Calculated properties

crystal	symmetry	system	method	work function Φ [eV]
La3IrPd2Sn3	P-62m	(10-10) surface, 13.1 Å film	r2SCAN+SOC	2.61